Be_Al in AlIPo (Pmn21) was studied in the study of a defect (r²SCAN+rVV10, against HSE06's band edges, with one trapped carrier's self-interaction removed), where its acceptor-related emission peak energy equals 1.80 eV and its defect formation energy for a midgap Fermi level, minimized over the allowed atomic chemical potentials equals 0.47 eV.